[r2SCAN+rVV10] C₆H₁₆Cu₂N₂O₁₂ (P-1): hole mass (at 15° from [10−1]) = 23 m_e, hole mass (at 5° from [101]) = 31 m_e
[PBEsol] lithium niobate-type ZnGeO₃: mean electronic relative permittivity = 4.848, long-wavelength refractive index (mean over directions) = 2.202, birefringence (extraordinary less ordinary index) = -0.022
[r²SCAN] MgRh₆Pt (C2/m), under 7.5 GPa pressure: density of states within about 0.2 eV of the Fermi level = 1.061 states/eV per atom
[r2SCAN+rVV10 shifted to the HSE06 gap] Rb₆Au₂H₃Br (C2/m): calculated onset above band gap = 0.49 eV, onset of direct absorption at 10 per μm = 2.23 eV, direct absorption at 589 nm = 0.23 per μm, efficiency of an ideal solar cell 0.5 μm thick by direct absorption = 15.9 %
[r2SCAN with spin-orbit coupling] Pd₂BiTe (P-6m2): mean spin splitting at the Fermi level in r2SCAN = 119 meV
[r²SCAN] BaNi₅Sb₂ (Immm): resistivity times mean free path along worst axis = 26.3 ×10⁻¹⁶ Ω m²
[r²SCAN] Ca₂Zn₅Ge₃ (Ibam): unscreened plasma energy of free electrons = 3.39 eV, least unscreened plasma energy over polarisations = 1.90 eV, lowest plasmon = 13.78 eV, sunlight absorbed by an opaque piece = 44 %, daylight through a 10 nm film = 18 %, width of hyperbolic range = 0.00 eV
[r²SCAN] Sr3LaCu2Al2O10 (P21): formation energy = -2.7 eV/atom
[rev-vdW-DF2] Sr₂Ca₂SbBiO (I4mm), +1% strain applied along the [001] axis: calculated band gap = 0.7 eV
[r2SCAN+U] Pb₂MnReO₆ (I4mm): shear modulus = 33.4 GPa, Young's modulus = 87.1 GPa, Poisson ratio = 0.31, density = 8.96 g/cm³, hydrostatic bulk modulus = 68.2 GPa, universal anisotropy index = 1.2
[r2SCAN+rVV10 with HSE06 band edges] ZnSiN₂(010)/InNbO₄(010) heterointerface: valence offset (film less substrate) = 0.96 eV, conduction offset (film less substrate) = 0.97 eV
[r²SCAN] Au₄Ga₃(101) slab (I4/mmm), terminated by Au over Ga, Au and Ga: tensile surface stress averaged over directions = 1.8 N/m